Calculated properties

compound; symmetry; case; functional; remark; result
Mn3IrRhSe8; Cm; under 4 GPa pressure; vdW-DF; not the ground state; "DOS within ~0.4 eV of EF 0.599 states/eV per atom; near-EF spin polarization 4.82 %; maximum atom-resolved spin moment 3.248 μB"
Sn5S7; P-3m1; -; r²SCAN+rVV10; -; DOS within ~0.4 eV of EF 0.351 states/eV per atom
L10 CoNi; -; neutral Co on the Ni site (CoNi), calculated in a cell of 32 atoms; N12; -; "DOS within ~0.4 eV of EF 1.220 states/eV per atom; near-EF spin polarization -67.76 %; total spin moment ms of the cell 35.66 μB; maximum atom-resolved spin moment 1.590 μB"
Pd9Sn2Bi; P4/mmm; neutral Sn vacancy (VSn), calculated in a cell of 24 atoms; DFT (PBEsol); -; DOS within ~0.4 eV of EF 0.608 states/eV per atom
Si5C; P-6m2; -; optB86b-vdW; -; DOS within ~0.4 eV of EF 0.129 states/eV per atom
TaMo2CrN2; P4mm; substitutional Pb impurity at the Ta site (PbTa), 1 in every 4 substituted; MS0; doubtful; "DOS within ~0.4 eV of EF 0.364 states/eV per atom; near-EF spin polarization -4.88 %; total spin moment ms of the cell 6.993 μB; maximum atom-resolved spin moment 2.212 μB"
MgMnPt2; Pmmm; uniaxially strained by +2.25% along [110], zero transverse strain; DFT (PBEsol); -; "DOS within ~0.4 eV of EF 0.388 states/eV per atom; maximum phonon frequency at Γ (simulation cell) 304.4 cm⁻¹; maximum atom-resolved spin moment 3.908 μB; strain energy 5.844 meV per atom; stress along the uniaxial loading direction (positive for tension) 5.352 GPa"
Ca4Y3ScTe8; R-3m; -; HISS; -; DOS within ~0.4 eV of EF 0.400 states/eV per atom